Computed values

## monoclinic Ba6FS5 in C2/m, monoclinic
r²SCAN+rVV10 results
elastic constant C11: 74.8 GPa
elastic constant C12: 24.2 GPa
elastic constant C13: 32.4 GPa
elastic constant C22: 74.4 GPa
elastic constant C23: 32.5 GPa
elastic constant C33: 67.0 GPa

## triclinic Ca2O6TaV in P-1, triclinic
r²SCAN+U results
elastic constant C11: 289 GPa
elastic constant C12: 120 GPa
elastic constant C13: 122 GPa
elastic constant C22: 297 GPa
elastic constant C23: 119 GPa
elastic constant C33: 317 GPa

## orthorhombic Cu2KNbS4 in Ama2, orthorhombic
r2SCAN results
elastic constant C44: 6.0 GPa
elastic constant C55: 8.2 GPa
elastic constant C66: 7.4 GPa

## La3BiO7 in Cmcm
r2SCAN results
elastic constant C44: 50.4 GPa
elastic constant C55: 81.6 GPa
elastic constant C66: 66.1 GPa

## hexagonal Al5Ba4GeSr in P-6m2, hexagonal
r2SCAN results
elastic constant C11: 61.3 GPa
elastic constant C12: 16.8 GPa
elastic constant C13: 20.1 GPa
elastic constant C33: 68.5 GPa
elastic constant C44: 20.7 GPa

## monoclinic Ir4Nb3V in P2/m, monoclinic
r2SCAN results
elastic constant C46: 38.6 GPa

## trigonal MoNbTi in P3m1, trigonal
r2SCAN results
elastic constant C11: 231 GPa
elastic constant C12: 171 GPa
elastic constant C13: 145 GPa
elastic constant C33: 227 GPa
elastic constant C44: 76.0 GPa
elastic constant C14: 9.1 GPa

## monoclinic Ca2O6PtRh in C2/m, monoclinic
r2SCAN results
elastic constant C44: 57.0 GPa
elastic constant C55: 73.7 GPa
elastic constant C66: 69.1 GPa
elastic constant C15: -0.7 GPa
elastic constant C25: -3.2 GPa
elastic constant C35: -9.8 GPa

## tetragonal Cr3PtV4 in P4/mmm, tetragonal
r2SCAN results
elastic constant C11: 263 GPa
elastic constant C12: 97.4 GPa
elastic constant C13: 75.7 GPa
elastic constant C33: 302 GPa
elastic constant C44: 85.7 GPa
elastic constant C66: 112 GPa

## rhombohedral Ni3O24P6Sb2Ti in R3, rhombohedral
r²SCAN+U results
elastic constant C15: 3.7 GPa

## rhombohedral PrRbS2 in R-3m, rhombohedral
r²SCAN+rVV10 results
elastic constant C11: 86.9 GPa
elastic constant C12: 24.7 GPa
elastic constant C13: 26.1 GPa
elastic constant C33: 70.1 GPa
elastic constant C44: 26.9 GPa
elastic constant C14: 10.1 GPa

## Sr3Mg2Zn4 in C2/m
r2SCAN results
elastic constant C44: 16.0 GPa
elastic constant C55: 11.1 GPa
elastic constant C66: 23.4 GPa
elastic constant C15: -1.8 GPa
elastic constant C25: -0.9 GPa
elastic constant C35: -2.2 GPa

## BiMnIn2S6 in P-1
r2SCAN results
elastic constant C24: 0.7 GPa
elastic constant C25: 4.0 GPa
elastic constant C26: -7.7 GPa
elastic constant C34: -3.5 GPa
elastic constant C35: -3.1 GPa
elastic constant C36: 4.9 GPa

## monoclinic Hg5O10Re2 in P2_1/c, monoclinic
r²SCAN+rVV10 results
elastic constant C11: 59.9 GPa
elastic constant C12: 43.8 GPa
elastic constant C13: 35.0 GPa
elastic constant C22: 101 GPa
elastic constant C23: 35.2 GPa
elastic constant C33: 41.8 GPa

## rhombohedral FeMn3S6 in R-3, rhombohedral
r2SCAN results
elastic constant C11: 117 GPa
elastic constant C12: 32.1 GPa
elastic constant C13: 27.2 GPa
elastic constant C33: 94.8 GPa
elastic constant C44: 31.4 GPa
elastic constant C14: 2.6 GPa

## Ba2CeCu2Te5 in C2/m
r²SCAN+rVV10 results
elastic constant C44: 19.2 GPa
elastic constant C55: 21.3 GPa
elastic constant C66: 27.0 GPa
elastic constant C15: -0.3 GPa
elastic constant C25: -0.9 GPa
elastic constant C35: -4.6 GPa